Simulation summary

Within DFT-r2SCAN, Hf₂NbMn₃ in P6₃/mmc is found to have a conventional cell volume (12 atoms) of 201.5 Å³.
LaPd₂As₂ in I4/mmm was studied in DFT-HSE06, where its conventional cell volume (10 atoms) equals 194.1 Å³.
VW₄Si₁₀ in I4/mmm was studied in DFT-PBE, where its conventional cell volume equals 405.4 Å³, its number of formula units Z equals 2 and its volume per atom equals 13.51 Å³.
Within DFT-PBE, LaAl2C in P6222 is found to have a conventional cell volume of 212.1 Å³, a number of atoms in the cell of 12 and a volume per atom of 17.67 Å³.